Calculated properties

Crystal, Space group, Method, Result
Gd10O3Si8, "P6/mmm, hexagonal", r²SCAN, nearest-neighbour bond length d(Gd–O) 2.21 Å; Si–Si nearest-neighbor distance 2.35 Å; nearest-neighbour bond length d(Gd–Si) 2.91 Å
RbCON4H, P-1, r²SCAN, nearest-neighbour bond length d(N–H) 1.05 Å; nearest-neighbour bond length d(C–O) 1.26 Å; N–N nearest-neighbor distance 1.29 Å; nearest-neighbour bond length d(Rb–O) 2.86 Å
Al3CuLa2, "P63/mmc, hexagonal", r²SCAN, nearest-neighbour bond length d(Cu–Al) 2.73 Å; La–La nearest-neighbor distance 3.05 Å
C10H10N2, "P21, monoclinic", r2SCAN+rVV10, nearest-neighbour bond length d(C–H) 1.08 Å; nearest-neighbour bond length d(C–N) 1.16 Å; C–C nearest-neighbor distance 1.37 Å
C17H13CuN3O6, C2, r2SCAN+rVV10, nearest-neighbour bond length d(H–O) 0.98 Å; nearest-neighbour bond length d(H–C) 1.08 Å; nearest-neighbour bond length d(C–O) 1.24 Å; nearest-neighbour bond length d(N–O) 1.30 Å; nearest-neighbour bond length d(N–C) 1.34 Å; C–C nearest-neighbor distance 1.38 Å
Hf5ZrCo6, Immm, r²SCAN, nearest-neighbour bond length d(Hf–Co) 2.73 Å; nearest-neighbour bond length d(Zr–Co) 2.76 Å
CoPtRh, "I4mm, tetragonal", r²SCAN, nearest-neighbour bond length d(Co–Rh) 2.55 Å; nearest-neighbour bond length d(Co–Pt) 2.64 Å
Fe3La2O9Sr, "P21/c, monoclinic", r2SCAN+U, nearest-neighbour bond length d(Fe–O) 1.96 Å; nearest-neighbour bond length d(La–O) 2.42 Å; nearest-neighbour bond length d(Sr–O) 2.52 Å
Pb2Se6Tl3U, "C2/m, monoclinic", r2SCAN+rVV10, nearest-neighbour bond length d(U–Se) 2.76 Å; nearest-neighbour bond length d(Pb–Se) 3.05 Å; nearest-neighbour bond length d(Tl–Se) 3.21 Å
GeSe3TlY, "P21/m, monoclinic", r2SCAN+rVV10, nearest-neighbour bond length d(Ge–Se) 2.47 Å; nearest-neighbour bond length d(Y–Se) 2.82 Å; nearest-neighbour bond length d(Tl–Se) 3.20 Å
Br8Cd2KMn, "P-1, triclinic", r2SCAN+U+rVV10, nearest-neighbour bond length d(Mn–Br) 2.51 Å; nearest-neighbour bond length d(Cd–Br) 2.53 Å; nearest-neighbour bond length d(K–Br) 3.26 Å
AsS6Sb3, "Pmc21, orthorhombic", r2SCAN+rVV10, nearest-neighbour bond length d(As–S) 2.27 Å; nearest-neighbour bond length d(Sb–S) 2.46 Å